{"compound": "NbIr₃(110)/Si₃Ge(112) [diamond structure (110)] junction", "method": "r²SCAN+rVV10", "remark": "this method failed a lab check: work of separation", "work of separation [J/m²]": 4.77}